{"formula": "PbFCl-type BaHCl", "case": "calculated at 300 K", "xc": "r2SCAN", "percentage ratio of third-order to harmonic forces under classical thermal sampling": 21, "Γ_4ph as a percentage of Γ_total for heat-carrying phonons": 11, "tunnelling contribution as a percentage of thermal conductivity": 3}
{"formula": "trigonal LaHfTaO₆", "sg": "P3̄1c, #163", "case": "calculated at 600 K", "xc": "r2SCAN", "percentage ratio of third-order to harmonic forces under classical thermal sampling": 20, "Γ_4ph as a percentage of Γ_total for heat-carrying phonons": 10, "tunnelling contribution as a percentage of thermal conductivity": 22}